Simulation summary

Sn$_2$AuPdCu$_2$ (space group I4mm), superlattice with 1/1 periodicity
functional: HSE03+SOC
density of states within about 0.4 eV of the Fermi level: 0.273 states/eV per atom